Task: estimate the PET-OMAD-S (machine-learned potential) result for In5AlAs4Sb2 (P3m1).
Answer: unit cell volume 351.9 Å³, number of atoms in the cell 12 and volume per atom 29.33 Å³

Task: estimate the MEAM (force field) result for CoMn (P-6m2, #187).
Answer: cell volume V (2 atoms) 22.97 Å³

Task: estimate the PBEsol result for Ag<sub>5</sub>Br<sub>2</sub>Cl<sub>3</sub> (Immm, #71).
Answer: conventional cell volume 424.7 Å³ and number of formula units Z 2

Task: estimate the revTPSS result for C40 chromium disilicide.
Answer: unit cell volume (9 atoms) 104.0 Å³

Task: estimate the rVV10 result for GaI<sub>4</sub>In<sub>3</sub>Te<sub>4</sub> (P1, #1).
Answer: unit cell volume (12 atoms) 462.3 Å³

Task: estimate the r2SCAN+rVV10 result for AgBHg<sub>2</sub>S<sub>4</sub> (I-4, #82).
Answer: unit cell volume 328.5 Å³, number of atoms in the cell 16 and volume per atom 20.53 Å³

Q: What does r2SCANh give for Lu2AgTaO6 (R3)?
A: The conventional cell volume (hexagonal axes, Z = 3) is 405.0 Å³.

Q: What does r2SCAN give for Ag<sub>4</sub>CaO<sub>3</sub> (P6<sub>3</sub>/mmc, #194)?
A: The volume of the unit cell is 228.6 Å³, the number of formula units Z is 2 and the volume per atom is 14.29 Å³.